Calculated properties

Compound & Space group & Theory & Result \\
\hline
Cs3WH8 & No. 121 & r2SCAN & m*_DOS (electrons) 1.8 m0; effective density of states at the conduction band edge at room temperature 5.9e+19 per cm³; energy distance to the next-lowest conduction band with the same spin orientation 1.13 eV; DOS effective mass m*_DOS (holes) 20 m0; effective density of states for holes at room temperature 2.3e+21 per cm³; separation of the two highest valence bands in the VBM spin channel 2.03 eV \\
RbPbNbS4 & No. 11 & r²SCAN+rVV10 & m*_DOS (electrons) 3.8 m0; effective density of states at the conduction band edge at room temperature 1.9e+20 per cm³; energy of the next conduction band above the lowest one 0.00 eV; effective mass of holes 1.2 m0; DOS effective mass m*_DOS (holes) 1.9 m0; effective density of states for holes at room temperature 6.8e+19 per cm³ \\
KTlUBr6 & No. 163 & r²SCAN+U & m*_DOS (electrons) 15 m0; effective density of states at the conduction band edge at room temperature 1.5e+21 per cm³; energy distance to the next-lowest conduction band with the same spin orientation 0.00 eV; energy separation to the opposite-spin conduction band minimum 0.98 eV; effective mass of holes 6.9 m0; DOS effective mass m*_DOS (holes) 4.3 m0 \\
LiAgBr2 & No. 156 & r²SCAN+rVV10 & m*_DOS (electrons) 0.33 m0; effective density of states at the conduction band edge at room temperature 4.7e+18 per cm³; energy of the next conduction band above the lowest one 2.79 eV; effective mass of holes 2.1 m0; DOS effective mass m*_DOS (holes) 3.9 m0; effective density of states for holes at room temperature 2e+20 per cm³ \\
NdTbCu2O2Se2 & P4mm & r2SCAN & m*_DOS (electrons) 0.29 m0; effective density of states at the conduction band edge at room temperature 3.9e+18 per cm³; energy of the next conduction band above the lowest one 0.51 eV; effective mass of holes 0.90 m0; DOS effective mass m*_DOS (holes) 2.3 m0; effective density of states for holes at room temperature 9e+19 per cm³ \\
Rb3NdTm2Se6 & No. 12 & r²SCAN+rVV10 & m*_DOS (electrons) 1.3 m0; effective density of states at the conduction band edge at room temperature 3.9e+19 per cm³; energy of the next conduction band above the lowest one 0.31 eV; effective mass of holes 0.73 m0; DOS effective mass m*_DOS (holes) 1.4 m0; effective density of states for holes at room temperature 4.1e+19 per cm³ \\
La3YSe6 & Pnnm & r²SCAN+rVV10 & m*_DOS (electrons) 0.49 m0; effective density of states at the conduction band edge at room temperature 8.5e+18 per cm³; energy of the next conduction band above the lowest one 0.18 eV; effective mass of holes 0.55 m0; DOS effective mass m*_DOS (holes) 0.61 m0; effective density of states for holes at room temperature 1.2e+19 per cm³ \\
SrSnWO6 & P-31c & r2SCAN & m*_DOS (electrons) 1.5 m0; effective density of states at the conduction band edge at room temperature 4.7e+19 per cm³; energy of the next conduction band above the lowest one 0.00 eV; effective mass of holes 6.5 m0; DOS effective mass m*_DOS (holes) 11 m0; effective density of states for holes at room temperature 9.2e+20 per cm³ \\
K2CdP2O7 & No. 15 & r2SCAN & m*_DOS (electrons) 0.52 m0; effective density of states at the conduction band edge at room temperature 9.5e+18 per cm³; energy of the next conduction band above the lowest one 0.68 eV; effective mass of holes 3.6 m0; DOS effective mass m*_DOS (holes) 3.1 m0; effective density of states for holes at room temperature 1.3e+20 per cm³ \\
BiZnO2F & P4mm & r2SCAN & m*_DOS (electrons) 0.40 m0; effective density of states at the conduction band edge at room temperature 6.3e+18 per cm³; energy of the next conduction band above the lowest one 4.14 eV; effective mass of holes 1.2 m0; DOS effective mass m*_DOS (holes) 3.5 m0; effective density of states for holes at room temperature 1.7e+20 per cm³ \\
C5H18Cl3N5O3RuS & No. 4 & r²SCAN+rVV10 & m*_DOS (electrons) 13 m0; effective density of states at the conduction band edge at room temperature 1.2e+21 per cm³; energy of the next conduction band above the lowest one 0.00 eV; DOS effective mass m*_DOS (holes) 24 m0; effective density of states for holes at room temperature 2.9e+21 per cm³; valence-band separation E_v1 − E_v2 0.00 eV \\
Se2Br2 & No. 14 & r²SCAN+rVV10 & m*_DOS (electrons) 3.5 m0; effective density of states at the conduction band edge at room temperature 1.7e+20 per cm³; energy of the next conduction band above the lowest one 0.00 eV; effective mass of holes 2.0 m0; DOS effective mass m*_DOS (holes) 3.0 m0; effective density of states for holes at room temperature 1.3e+20 per cm³ \\
Na3AuO2 & No. 72 & r2SCAN & m*_DOS (electrons) 1.9 m0; effective density of states at the conduction band edge at room temperature 6.6e+19 per cm³; energy of the next conduction band above the lowest one 1.16 eV; effective mass of holes 0.51 m0; DOS effective mass m*_DOS (holes) 1.1 m0; effective density of states for holes at room temperature 3e+19 per cm³ \\
Rb2NaTlP2 & Ibam & r²SCAN+rVV10 & m*_DOS (electrons) 0.24 m0; effective density of states at the conduction band edge at room temperature 3e+18 per cm³; energy of the next conduction band above the lowest one 0.07 eV; effective mass of holes 0.96 m0; DOS effective mass m*_DOS (holes) 1.3 m0; effective density of states for holes at room temperature 3.8e+19 per cm³ \\
SrVF6 & No. 2 & r²SCAN+U & m*_DOS (electrons) 4.1 m0; effective density of states at the conduction band edge at room temperature 2e+20 per cm³; energy distance to the next-lowest conduction band with the same spin orientation 0.09 eV; energy separation to the opposite-spin conduction band minimum 0.76 eV; effective mass of holes 37 m0; DOS effective mass m*_DOS (holes) 19 m0 \\
NaYbGeO4 & No. 62 & r2SCAN & m*_DOS (electrons) 17 m0; effective density of states at the conduction band edge at room temperature 1.7e+21 per cm³; energy distance to the next-lowest conduction band with the same spin orientation 0.00 eV; energy separation to the opposite-spin conduction band minimum 2.93 eV; effective mass of holes 4.4 m0; DOS effective mass m*_DOS (holes) 3.3 m0 \\